Compound  Space group  System  Method  Remark  ε_s
CsGaO2  P-62c  -  r2SCAN  -  7
B1 CsH  -  -  PBEsol  -  10
tetragonal SrRe₂O₈  P4/nnc  -  r2SCAN  -  4
tetragonal MgTe₃  P-42₁m  -  r2SCAN  doubtful  18
tetragonal TlBF₄  I4₁/amd  -  r2SCAN  -  7
rhombohedral SrCaNF  R3m  -  r2SCAN  -  19
K2AlF5  P4/mmm  -  r2SCAN+rVV10  -  5
MgCdZn2S4  P3m1  +3% uniaxial strain along [0001], other dimensions held  PBEsol  -  9